DFT results

We ran PBE on YbScSi2 in Amm2 and found that its unit cell volume (Z = 2) is 164.0 Å³.
We ran r2SCAN on cubic Ni2LiO4 in Fd-3m and found that its cell volume V (Z = 8) is 514.1 Å³.
We ran PBEsol on tetragonal RuFe2Cr in I4/mmm (remark: doubtful) and found that its unit-cell volume (Z = 2) is 90.41 Å³.
We ran r2SCAN on rhombohedral Li2BC in R-3m and found that its unit cell volume (hexagonal axes, 24 atoms) is 240.5 Å³.
When monoclinic ZrO2 in C2/m is calculated with PBEsol, the unit cell volume is 352.6 Å³ and the number of atoms in the cell is 24.
We ran r2SCAN on TlAcF4 in I41/amd and found that its volume of the unit cell (Z = 4) is 468.5 Å³.
We ran PBE on orthorhombic MnAsP4 in Pna21 and found that its cell volume is 382.1 Å³, its number of atoms in the cell is 24 and its volume per atom is 15.92 Å³.
We ran r2SCAN on tetragonal GaCo8 in I4/mmm and found that its unit cell volume (18 atoms) is 200.0 Å³.
We ran PBEsol on rhombohedral Ti2BiKO6 in R3 and found that its cell volume V (hexagonal axes, Z = 3) is 365.0 Å³.
When LaCrC2 in P63/mmc is calculated with r2SCAN, the unit cell volume (Z = 2) is 107.6 Å³.
When 3R-InCuO2 is calculated with r2SCAN, the unit cell volume (hexagonal axes) is 164.0 Å³, the number of atoms in the cell is 12 and the volume per atom is 13.67 Å³.
When VSiF6 in P312 is calculated with r2SCAN+U, the volume of the unit cell is 87.12 Å³, the number of atoms in the cell is 8 and the volume per atom is 10.89 Å³.
We ran r2SCAN on tetragonal SnSrLi2S4 in I-42m and found that its unit cell volume (Z = 2) is 358.6 Å³.
We ran PET-MAD-S 1.6 (machine-learned potential) on K2InI5 in C2 and found that its cell volume V is 792.5 Å³ and its number of formula units Z is 2.
When tetragonal Al2BP2As in I-4m2 is calculated with PET-OMAD-S+D3(BJ) (machine-learned potential), the volume of the conventional unit cell (12 atoms) is 209.4 Å³.
We ran MS0 on hexagonal WTi5 in P6/mmm and found that its cell volume is 99.03 Å³, its number of formula units Z is 1 and its volume per atom is 16.51 Å³.
We ran r2SCAN on tetragonal Al3FeRu4 in P4/mmm and found that its cell volume V (8 atoms) is 105.0 Å³ and its volume per atom is 13.13 Å³.
We ran HSE06 on CuGaSi2As4 in Pc and found that its volume of the unit cell (16 atoms) is 338.9 Å³ and its volume per atom is 21.18 Å³.
When trigonal FeYI in P-3m1 is calculated with r2SCAN+D3(BJ), the conventional cell volume (6 atoms) is 157.7 Å³ and the volume per atom is 26.29 Å³.
We ran PET-MAD-S 1.6 (machine-learned potential) on tetragonal HgCs2GeBr6 in P4/mmm and found that its conventional cell volume is 692.1 Å³ and its number of atoms in the cell is 20.
We ran r2SCAN on LuHfTaN4 in P21/c and found that its cell volume is 334.6 Å³ and its number of formula units Z is 4.
We ran HSE12s on LiScAuAl in F-43m and found that its cell volume is 263.1 Å³ and its number of formula units Z is 4.
When orthorhombic SnBePAs in I212121 is calculated with PBEsol, the cell volume is 331.4 Å³ and the number of atoms in the cell is 16.
We ran r2SCAN on tetragonal Al2Sc4YN7 in I4mm and found that its cell volume V (28 atoms) is 315.2 Å³ and its volume per atom is 11.26 Å³.
When GeW19O60 in P1 is calculated with r2SCAN+U, the cell volume is 1064 Å³ and the number of formula units Z is 1.
We ran PBEsol on orthorhombic In5As3S3 in Pmm2 and found that its unit-cell volume (Z = 1) is 310.2 Å³ and its volume per atom is 28.20 Å³.
We ran PBE on Mg2WGeO6 in R3 and found that its cell volume (hexagonal axes, 30 atoms) is 343.3 Å³.
We ran MACE-MPA-0 (machine-learned potential) on Pb5S2Se3 in I4/mmm and found that its volume of the unit cell is 581.8 Å³, its number of formula units Z is 2 and its volume per atom is 29.09 Å³.
When O3-CrKS2 is calculated with r2SCAN+rVV10, the unit cell volume (hexagonal axes, Z = 3) is 241.3 Å³ and the volume per atom is 20.11 Å³.
When Mo4S3Te5 in Pm is calculated with PBE+D3(BJ), the cell volume V (12 atoms) is 259.7 Å³ and the volume per atom is 21.64 Å³.
We ran r2SCAN on monoclinic PtSO4 in C2/c and found that its unit cell volume (24 atoms) is 345.4 Å³.
When monoclinic CeK2O3 in C2/m is calculated with r2SCAN, the cell volume (24 atoms) is 420.7 Å³.